DFT-PBEsol gives LaLuHg2 (Fm-3m, #225) a logarithmically averaged phonon energy ħω_log of 5.0 meV, a λL (clean limit) of 77 nm, a superconducting coherence length in the clean limit of 135 nm, a Fermi-surface variation of the superconducting energy gap Δ of 70 % and a product λ⟨ω²⟩ of EPC constant and mean square phonon frequency of 39 meV².
DFT-PBEsol gives PdAgBe4 (F-43m, #216) a logarithmically averaged phonon energy ħω_log of 29.0 meV and a product λ⟨ω²⟩ of EPC constant and mean square phonon frequency of 614 meV².
DFT-PBEsol gives ThPd2 (I4/mmm, #139) a logarithmically averaged phonon energy ħω_log of 10.8 meV and a product λ⟨ω²⟩ of EPC constant and mean square phonon frequency of 25 meV².
DFT-PBEsol gives Ca3Au5 (P-62m, #189) a logarithmically averaged phonon energy ħω_log of 7.9 meV and a product λ⟨ω²⟩ of EPC constant and mean square phonon frequency of 30 meV².
DFT-PBEsol predicts that LuNiPb (F-43m) has a logarithmically averaged phonon energy ħω_log of 10.7 meV, a λL (clean limit) of 62 nm, a superconducting coherence length in the clean limit of 207 nm, a Fermi-surface variation of the superconducting energy gap Δ of 31 % and a product λ⟨ω²⟩ of EPC constant and mean square phonon frequency of 109 meV².
DFT-PBEsol predicts that CaYRh4 (F-43m, #216) has a logarithmically averaged phonon energy ħω_log of 15.5 meV, a λL (clean limit) of 53 nm, a superconducting coherence length in the clean limit of 957 nm and a product λ⟨ω²⟩ of EPC constant and mean square phonon frequency of 120 meV².
DFT-PBEsol gives K8Pb (R-3, #148) a logarithmically averaged phonon energy ħω_log of 3.4 meV and a product λ⟨ω²⟩ of EPC constant and mean square phonon frequency of 7 meV².
DFT-PBEsol gives Ba2AuTl (Fm-3m) a logarithmically averaged phonon energy ħω_log of 4.8 meV, a λL (clean limit) of 51 nm, a superconducting coherence length in the clean limit of 664 nm and a product λ⟨ω²⟩ of EPC constant and mean square phonon frequency of 25 meV².
DFT-PBEsol predicts that BaMgSiH (P4/nmm, #129) has a logarithmically averaged phonon energy ħω_log of 16.9 meV, a λL (clean limit) of 76 nm, a superconducting coherence length in the clean limit of 343 nm, a Fermi-surface variation of the superconducting energy gap Δ of 74 % and a product λ⟨ω²⟩ of EPC constant and mean square phonon frequency of 493 meV².
DFT-PBEsol predicts that BaInGe (P3m1) has a logarithmically averaged phonon energy ħω_log of 7.1 meV, a λL (clean limit) of 76 nm, a superconducting coherence length in the clean limit of 198 nm, a Fermi-surface variation of the superconducting energy gap Δ of 40 % and a product λ⟨ω²⟩ of EPC constant and mean square phonon frequency of 57 meV².
DFT-PBEsol gives TiSeS (P-3m1, #164) a logarithmically averaged phonon energy ħω_log of 15.2 meV, a λL (clean limit) of 101 nm, a superconducting coherence length in the clean limit of 555 nm, a Fermi-surface variation of the superconducting energy gap Δ of 84 % and a product λ⟨ω²⟩ of EPC constant and mean square phonon frequency of 160 meV².
DFT-PBEsol gives Zr4CuGe (I422, #97) a logarithmically averaged phonon energy ħω_log of 14.3 meV, a λL (clean limit) of 83 nm, a superconducting coherence length in the clean limit of 50 nm, a Fermi-surface variation of the superconducting energy gap Δ of 36 % and a product λ⟨ω²⟩ of EPC constant and mean square phonon frequency of 184 meV².
DFT-PBEsol predicts that ordered IrTe1.75Se0.25 (P3m1, #156) has a logarithmically averaged phonon energy ħω_log of 9.3 meV, a λL (clean limit) of 65 nm, a superconducting coherence length in the clean limit of 79 nm, a Fermi-surface variation of the superconducting energy gap Δ of 35 % and a product λ⟨ω²⟩ of EPC constant and mean square phonon frequency of 131 meV².
DFT-PBEsol gives LaIrAs (I41md, #109) a logarithmically averaged phonon energy ħω_log of 8.7 meV, a λL (clean limit) of 91 nm, a superconducting coherence length in the clean limit of 58 nm, a Fermi-surface variation of the superconducting energy gap Δ of 39 % and a product λ⟨ω²⟩ of EPC constant and mean square phonon frequency of 114 meV².
DFT-PBEsol gives TiZnAl (Cmmm, #65) a logarithmically averaged phonon energy ħω_log of 24.5 meV and a product λ⟨ω²⟩ of EPC constant and mean square phonon frequency of 178 meV².